DFT results

Within r2SCAN+rVV10, C10H12CuN2O8S2 (P2_1/c) is found to have a unit cell volume (Z = 2) of 679.0 Å³.

PtTe2 (P6_3/mmc) was studied in r2SCAN+D3(BJ), where its unit-cell volume equals 154.0 Å³ and its number of formula units Z equals 2.

Within r²SCAN, Sc2AlSi (Amm2) is found to have a conventional cell volume (Z = 2) of 156.8 Å³.

Within PET-OMAD-S+D3(BJ) (machine-learned potential), Cu2TlAlSeS3 (P1) is found to have a cell volume (8 atoms) of 159.6 Å³ and a volume per atom of 19.95 Å³.

Ta6PdPt (Pm-3) was studied in r²SCAN, where its cell volume (Z = 1) equals 138.1 Å³.

NaLaSe2 (R-3m) was studied in MS2, where its unit cell volume (hexagonal axes, Z = 3) equals 338.3 Å³.

Within MACE-MPA-0 (machine-learned potential), Al3P2As (P3m1) is found to have a unit-cell volume of 129.0 Å³, a number of formula units Z of 1 and a volume per atom of 21.50 Å³.

Ca3Rh8B6 (Fmmm) was studied in r²SCAN, where its volume of the conventional unit cell (68 atoms) equals 909.8 Å³.

Within r²SCAN, FeCoGa (P-3m1) is found to have a cell volume V of 71.76 Å³ and a number of atoms in the cell of 6.

Within HSE06+D3, C5H13Cl3N2Mn (P21) is found to have a volume of the conventional unit cell (48 atoms) of 535.5 Å³ and a volume per atom of 11.16 Å³.

Within rev-vdW-DF2, Hg3STe2 (Imm2) is found to have a cell volume (12 atoms) of 399.2 Å³ and a volume per atom of 33.27 Å³.

Within r²SCAN, CsAgBr3 (I4/mmm) is found to have a unit cell volume (20 atoms) of 648.6 Å³ and a volume per atom of 32.43 Å³.

Within PET-OMat-S (machine-learned potential), AlIn3Te4 (Pm-3m) is found to have a cell volume V of 237.6 Å³ and a number of atoms in the cell of 8.

Ti6RhPd (Pm-3) was studied in MS-PBEl, where its unit-cell volume equals 127.3 Å³ and its number of atoms in the cell equals 8.

MgZr6Sn (P-6m2) was studied in r²SCAN, where its unit cell volume equals 179.3 Å³ and its number of atoms in the cell equals 8.

Within GGA-PBE, Pd4GeSi3 (P2_1/m) is found to have a unit-cell volume of 249.7 Å³ and a number of atoms in the cell of 16.

K2Fe2AlGaH12 (C2) was studied in GGA-PBEsol, where its cell volume V (36 atoms) equals 369.7 Å³ and its volume per atom equals 10.27 Å³.

Within HSE06, D019 Zr3Al is found to have a volume of the unit cell (8 atoms) of 168.6 Å³ and a volume per atom of 21.07 Å³.

Si2CGe (R3m) was studied in GGA-PBEsol, where its cell volume V (hexagonal axes) equals 177.0 Å³ and its number of formula units Z equals 3.

Within r²SCAN, In2Ga2PAs3 (F-43m) is found to have a unit cell volume (64 atoms) of 1596 Å³.

C4Cl4S3 (P-1) was studied in r2SCAN+rVV10, where its volume of the conventional unit cell equals 448.0 Å³ and its number of atoms in the cell equals 22.

Within LDA, InAl3O6 (C2/m) is found to have a unit cell volume of 210.0 Å³ and a number of formula units Z of 2.

Within GGA-PBEsol, PuAl4 (Imma) (remark: not the ground state) is found to have a unit cell volume of 366.5 Å³ and a number of atoms in the cell of 20.

YGa2 (P6/mmm) was studied in GGA-PBE, where its unit cell volume equals 63.38 Å³ and its number of atoms in the cell equals 3.

AuAl (P4/nmm) was studied in HSE06, where its volume of the unit cell (4 atoms) equals 66.77 Å³ and its volume per atom equals 16.69 Å³.

C14H8O2 (P2_1/c) was studied in PET-OMAD-S+D3(BJ) (machine-learned potential), where its conventional cell volume (48 atoms) equals 457.4 Å³.

Within r²SCAN, LaCrSe3 (R-3) is found to have a volume of the conventional unit cell (hexagonal axes, Z = 6) of 705.0 Å³.

ScTh3P2O3N (P2_1/m) was studied in r²SCAN, where its volume of the unit cell equals 358.8 Å³ and its number of atoms in the cell equals 20.

Cu8In4Al4PTe15 (P1) was studied in HSEsol, where its volume of the unit cell (32 atoms) equals 878.1 Å³.

Mg3Ga2As4 (C2) was studied in r2SCAN+rVV10, where its conventional cell volume equals 419.8 Å³ and its number of formula units Z equals 2.

Within GGA-PBE, Pr3Mn7C2 (P-3m1) is found to have a volume of the conventional unit cell (24 atoms) of 361.0 Å³.

TlAg3Te2 (Pmmn) was studied in GGA-PBE, where its volume of the conventional unit cell equals 325.0 Å³, its number of formula units Z equals 2 and its volume per atom equals 27.08 Å³.